B₄GaP₄Sb in #44 | GGA-PBEsol | formation energy from the elements -0.1 eV/atom
Zr2S in P63/mmc | r2SCAN meta-GGA | formation energy from the elements -1.2 eV/atom
rock-salt calcium monotelluride | r2SCAN+rVV10 | formation energy from the elements -1.9 eV/atom; vs experiment: formation enthalpy -272.1 kJ/mol
Cl₆GeInRb in #4 | r2SCAN meta-GGA | formation energy from the elements -1.4 eV/atom